Crystal	Symmetry	System	experiment	Method	Remark	Result
tetragonal Y2Ni3AgSi4	No. 115	-	-	r2SCAN	-	shear modulus 72.5 GPa; Young's modulus 185 GPa; Poisson ratio 0.28; density 6.15 g/cm³; hydrostatic bulk modulus 139 GPa; universal anisotropy index 0.22
monoclinic PtV2S6	No. 12	-	-	HSE06	-	calculated band gap with spin-orbit coupling 0.00 eV
triclinic Ag5Au3S4	No. 1	-	-	r2SCAN shifted to the HSE06 gap	-	calculated onset above band gap 0.07 eV; onset of direct absorption at 10 per μm 2.71 eV; direct absorption at 589 nm 1.6 per μm; efficiency of an ideal solar cell 0.5 μm thick by direct absorption 21.3 %
monoclinic Ca2CrTaO6	No. 12	-	-	HSE06	-	electronic permittivity 4.39; refractive index 2.09; birefringence 0.015; reflectance below the gap 0.125; electronic polarisability 14.6 Å³ per formula unit
tetragonal CaZn2GaAl	No. 119	-	-	r2SCAN	-	permittivity at 633 nm (ε1) 3.3; permittivity at 633 nm (ε2) 24
tetragonal V3Cu2	No. 139	at 3 GPa	-	HISS	-	volume 12.2 Å³/atom
thortveitite (Sc2Si2O7)	C2/m	-	density = 3.39 g/cm³	r2SCAN	-	density 3.39 g/cm³; cohesive energy 6.83 eV/atom
pyrite-type RuSe2	-	Cl_{Se} center, in the growth that favours it most	-	r2SCAN with HSE06 band edges	-	formation energy with Fermi level in mid gap 0.57 eV
c-Zr3N4	I-43d	interstitial H, in the growth that favours it most	-	r2SCAN with HSE06 band edges	-	formation energy with Fermi level in mid gap 1.47 eV
cubic Hf3GeO8	No. 215	Cr_{Hf} center	-	r2SCAN with HSE06 band edges	-	emission width at 300 K (electron capture at charge 0) 0.72 eV
tetragonal V3Al	No. 123	Fe_{V} center (9-fold site), 1 in 24	-	r2SCAN	doubtful	substitution energy -0.99 eV
triclinic C7H14O2Cl2	No. 1	-	-	r2SCAN+rVV10 shifted to the HSE06 gap	-	refractive index at 589 nm (at 24° from c) 1.57; refractive index at 589 nm (at 26° from b) 1.59; refractive index at 589 nm (at 5° from a) 1.66
tetragonal CuGa3As2Se2	No. 115	at 600 K	-	r2SCAN	-	cubic forces at classical thermal displacements percent of harmonic 26; four phonon percent of heat carrying phonons scattering 20; tunnelling percent of conductivity 3
Y6SnGe2S3	C2/m	-	-	r2SCAN	-	elastic constant (C46) -16.2 GPa
tetragonal CaAg2Au2	No. 139	-	-	r2SCAN	-	mean Bader basin volume (Ca) 14.1 Å³; mean Bader basin volume (Ag) 19.4 Å³; mean Bader basin volume (Au) 26.8 Å³
tetragonal MnCo3Pt2Ni2	No. 115	at 16 GPa	-	PBEsol	-	volume 11.2 Å³/atom